Calculated properties

Crystal	Space group	Theory	Result
La₂Co₃RhAs₄	P-4m2	r²SCAN	unit-cell volume (Z = 1) 171.5 Å³; volume per atom 17.15 Å³
MgCd₂HgSe₄	I-42m	r²SCAN	unit-cell volume (16 atoms) 453.8 Å³
SnZrS₄	P3m1	PBE+D3(BJ)	unit-cell volume (Z = 2) 268.3 Å³
PbTiO3	R3m	revPBE	unit-cell volume (hexagonal axes, Z = 3) 199.0 Å³
SrAg₂	C2/c	r²SCAN	unit-cell volume (Z = 4) 306.7 Å³
K3SbO3	P213	r2SCAN+rVV10	unit-cell volume 565.6 Å³; number of formula units Z 4
KCu₃O₂	R-3m	PBEsol	unit-cell volume (hexagonal axes, 18 atoms) 293.9 Å³
HfSc	Cmmm	PET-OMat-S (machine-learned potential)	unit-cell volume (Z = 2) 92.48 Å³